Calculated properties

SrAg4Br8 (space group R-3m) by r²SCAN+rVV10 -> energy above hull (E_hull) 79 meV per atom, cohesion energy 2.80 eV per atom, DOS(EF) 0.91 per eV per atom, band-structure Sommerfeld coefficient γ_band 27.8 mJ/(mol K²), mass per unit volume 4.96 g/cm³
LaFe₂C₂ (space group I4/mmm, no. 139) by r2SCAN -> energy above hull (E_hull) 123 meV per atom, cohesion energy 5.77 eV per atom, DOS(EF) 0.51 per eV per atom, band-structure Sommerfeld coefficient γ_band 6.00 mJ/(mol K²), mass per unit volume 7.39 g/cm³
La5Pt2 (space group C2/c) by r2SCAN -> energy above hull (E_hull) 16 meV per atom, cohesion energy 5.22 eV per atom, DOS(EF) 1.09 per eV per atom, band-structure Sommerfeld coefficient γ_band 17.92 mJ/(mol K²), mass per unit volume 8.13 g/cm³, SOC-corrected formation energy -0.777 eV per atom
FePt₅ (space group P4/mmm, no. 123) by r2SCAN -> energy above hull (E_hull) 78 meV per atom, cohesion energy 5.66 eV per atom, DOS(EF) 1.10 per eV per atom, band-structure Sommerfeld coefficient γ_band 15.48 mJ/(mol K²), mass per unit volume 19.2 g/cm³, SOC-corrected formation energy -0.137 eV per atom
FeIr2 (space group C2/m) by r2SCAN -> energy above hull (E_hull) 50 meV per atom, cohesion energy 6.40 eV per atom, DOS(EF) 0.70 per eV per atom, band-structure Sommerfeld coefficient γ_band 4.92 mJ/(mol K²), mass per unit volume 17.95 g/cm³, SOC-corrected formation energy -0.096 eV per atom
V₃InC₂ (space group P6₃/mmc, no. 194) by r2SCAN -> energy above hull (E_hull) 17 meV per atom, cohesion energy 5.78 eV per atom, DOS(EF) 0.59 per eV per atom, band-structure Sommerfeld coefficient γ_band 8.34 mJ/(mol K²), mass per unit volume 6.86 g/cm³
Ni₂PtS₄ (space group Imma, no. 74) by r2SCAN -> energy above hull (E_hull) 17 meV per atom, cohesion energy 4.30 eV per atom, DOS(EF) 0.34 per eV per atom, band-structure Sommerfeld coefficient γ_band 5.60 mJ/(mol K²), mass per unit volume 6.47 g/cm³, SOC-corrected formation energy -0.474 eV per atom
MoCoNi (space group Imm2, no. 44) by r2SCAN -> energy above hull (E_hull) 105 meV per atom, cohesion energy 4.92 eV per atom, DOS(EF) 0.69 per eV per atom, band-structure Sommerfeld coefficient γ_band 4.89 mJ/(mol K²), mass per unit volume 9.75 g/cm³